We ran r²SCAN+SOC on PdNiO₂ [R-3m] and found that its volume of the unit cell (hexagonal axes, Z = 3) is 126.8 Å³ and its volume per atom is 10.57 Å³.
When InAlP2 [P-4m2] is calculated with MS0, the conventional cell volume is 184.7 Å³, the number of atoms in the cell is 8 and the volume per atom is 23.09 Å³.
When MnPd₂ [P-3m1] is calculated with r2SCAN meta-GGA, the cell volume (Z = 1) is 44.73 Å³ and the volume per atom is 14.91 Å³.
When KScTi₂O₆ [I-42m] is calculated with DFT (PBEsol), the unit cell volume (20 atoms) is 218.0 Å³.
We ran DFT (PBEsol) on Mg2TiMnO6 [P4/mmm] (remark: not the ground state) and found that its unit-cell volume is 104.3 Å³ and its number of atoms in the cell is 10.
When Mn3O(CN2)2 [R3m] is calculated with r2SCAN meta-GGA, the cell volume V (hexagonal axes, 30 atoms) is 349.8 Å³ and the volume per atom is 11.66 Å³.
When MoSe [C2/m] is calculated with r2SCAN meta-GGA, the unit-cell volume (24 atoms) is 488.9 Å³ and the volume per atom is 20.37 Å³.
We ran DFT (PBEsol) on Pt₅LiAg₂ [Fmmm] (remark: doubtful: it relaxed to a cell whose proportions differ from the given one's by over 8%) and found that its unit-cell volume is 475.2 Å³ and its number of formula units Z is 4.
We ran DFT (PBE) on Al₄AsP₂Sb [Pmm2] and found that its conventional cell volume is 188.9 Å³ and its number of atoms in the cell is 8.
When Ba₂NiTiS₄ [Fddd] is calculated with DFT (PBE), the volume of the conventional unit cell (64 atoms) is 1572 Å³.
When L12 Cu₃Pd [Pm-3m] is calculated with PET-OMat-S (machine-learned potential), the unit cell volume is 51.07 Å³ and the number of formula units Z is 1.
We ran SevenNet-l3i5 (machine-learned potential) on Sr₂ZrSnO₆ [P4/mmm] and found that its unit-cell volume is 143.3 Å³ and its number of atoms in the cell is 10.
We ran r²SCAN+rVV10 on Bi2AcO4Cl [P4/mmm] and found that its unit cell volume is 145.8 Å³ and its number of formula units Z is 1.
We ran DFT (PBE) on D022 niobium trialuminide and found that its cell volume V is 128.1 Å³ and its number of atoms in the cell is 8.
We ran RPBE on CsCl-type lithium auride and found that its cell volume V is 31.99 Å³ and its number of formula units Z is 1.
We ran r²SCAN+rVV10 on CdZn₄Se₅ [I-4] and found that its unit cell volume is 470.6 Å³, its number of atoms in the cell is 20 and its volume per atom is 23.53 Å³.